ZrP2Se7 in Fddd; r2SCAN+rVV10; mean Bader charge (Zr) 1.99 e; mean Bader charge (P) 0.49 e; mean Bader charge (Se) -0.42 e
C10H8Cl2N2S2Sn in C2/c; r2SCAN+rVV10; mean Bader charge (N) -1.37 e; mean Bader charge (H) 0.09 e; mean Bader charge (Sn) 2.04 e; mean Bader charge (C) 0.17 e; mean Bader charge (S) -0.25 e; mean Bader charge (Cl) -0.62 e
C₁₉H₁₂F₅NO₂S in P-1; r2SCAN+rVV10; mean Bader charge (C) 0.17 e; mean Bader charge (H) 0.10 e; mean Bader charge (O) -1.39 e; mean Bader charge (N) -1.47 e; mean Bader charge (S) 3.18 e; mean Bader charge (F) -0.67 e
PdInTeO6 in P42nm; r²SCAN; mean Bader charge (Pd) 1.38 e; mean Bader charge (In) 2.06 e; mean Bader charge (Te) 3.38 e; mean Bader charge (O) -1.14 e
BaFeF₆ in I4/mmm; r2SCAN+U; mean Bader charge (Ba) 1.79 e; mean Bader charge (Fe) 2.27 e; mean Bader charge (F) -0.68 e
AgInSnSe₃ in Cmcm; r2SCAN+rVV10; mean Bader charge (Ag) 0.22 e; mean Bader charge (In) 1.23 e; mean Bader charge (Sn) 0.91 e; mean Bader charge (Se) -0.79 e
Ca5(HAsO4)2(AsO4)2·4H2O in C2/c; r²SCAN; mean Bader charge (Ca) 1.65 e; mean Bader charge (H) 0.63 e; mean Bader charge (As) 2.83 e; mean Bader charge (O) -1.30 e
RbLi₄Ag₃F₁₂ in Im-3; r²SCAN; mean Bader charge (Rb) 0.90 e; mean Bader charge (Li) 0.92 e; mean Bader charge (Ag) 1.34 e; mean Bader charge (F) -0.72 e